Calculations on SnSi2O6 (C222) with LDA yield a cell volume V of 287.1 Å³, a number of formula units Z of 2 and a volume per atom of 15.95 Å³.

With r2SCAN+U, we obtain for Tl2CuUBr8 (P2/m) a cell volume V of 447.8 Å³ and a number of atoms in the cell of 12.